DFT results

Calculations on ScGaAl<sub>2</sub>N<sub>4</sub> (Pm) with PET-OMAD-S (machine-learned potential) yield a volume of the unit cell (8 atoms) of 92.66 Å³.
Calculations on Nb6Cr7 (R-3m) with SevenNet-0 (machine-learned potential) yield a volume of the unit cell (hexagonal axes, Z = 3) of 581.9 Å³.
Calculations on PdPtS<sub>2</sub> (Pmmm) with r²SCAN yield a volume of the unit cell of 75.11 Å³ and a number of formula units Z of 1.
With LDA, we obtain for MoIr<sub>3</sub> (Pm-3m) a volume of the unit cell (4 atoms) of 55.78 Å³.